Calculated properties

At the PBEsol+DMFT level, Cu2SiSe4 [No. 121] ((110)-plane biaxial strain: +0.8%) shows a Sommerfeld coefficient γ of 13.811 mJ/(mol K²).